Calculated properties

Compound & Symmetry & Functional & Result \\
\hline
rhombohedral Rh$_4$Sn$_3$Sb$_6$Se$_3$ & R3 & r2SCAN+rVV10 & net magnetization 0.00 μB/atom \\
monoclinic TlCuPt$_2$O$_4$ & C2/m & r2SCAN+rVV10 & density ρ 11.07 g cm⁻³; cohesive energy of the solid 4.49 eV per atom \\